First-principles data

Within AM05, cotunnite-type PbBr2 (Pnma) is found to have a unit-cell volume (12 atoms) of 695.4 Å³.